When Li2AgB (P-3m1) is calculated with r²SCAN, the net moment is 0.00 μB/formula unit.
When Cs2CuP (Cmcm) is calculated with r²SCAN, the net moment is 0.00 μB/formula unit.
When Ba2HfIrO6 (P-3m1) is calculated with r²SCAN, the net moment is 1.0 μB/formula unit.
When CdTe (cadmium telluride) (P4/nbm) is calculated with PBE, the net moment is 0.00 μB/formula unit.
When HgMn3STe3 (C2) is calculated with PBEsol+U, the net moment is 0.00 μB/formula unit.
We ran HSE06 on Sr2IrBiO6 (P-1) (remark: not the ground state) and found that its net moment is 2.0 μB/formula unit.
When CeBe3Ta4O12 (P-1) is calculated with r²SCAN+U (remark: the magnetic order is undecided), the net moment is 0.00 μB/formula unit.
When Fe12Ir2AlSn (P2/m) is calculated with HSE06 (remark: another spin order may be lower), the net moment is 37.29 μB/formula unit.
We ran r²SCAN on Be8BC3H (P4mm) and found that its net moment is 0.00 μB/formula unit.
When Cd3Al2Ge3O12 garnet is calculated with r²SCAN+rVV10, the net moment is 0.00 μB/formula unit.
We ran r²SCAN+rVV10 on NiAuAl (P4/nmm) and found that its net moment is 0.00 μB/formula unit.
We ran r²SCAN on Ta2WMo3P2 (Fmm2) and found that its net moment is 0.00 μB/formula unit.
When MgGa2SnN4 (P-421c) is calculated with r²SCAN, the net moment is 0.00 μB/formula unit.
When LiTlCe2Br8 (P2/m) is calculated with r²SCAN+U, the net moment is 0.00 μB/formula unit.
When BaZrTeO6 (P312) is calculated with r²SCAN, the net moment is 0.00 μB/formula unit.
When FeNi5 (Cmmm) is calculated with r²SCAN, the net moment is 6.51 μB/formula unit.